Calculated properties

[r2SCAN+rVV10] RbTl2NbO4 (Pmn21, #31): rubidium electric field gradient (V_zz) = 6.66 ×10²¹ V/m², η_Q(Rb) = 0.41, magnitude of C_Q(Rb) = 21.5 MHz, highest zero-field quadrupole resonance frequency of the Rb nuclei = 11.1 MHz, thallium electric field gradient (V_zz) = -18.2 ×10²¹ V/m², η_Q(Tl) = 0.63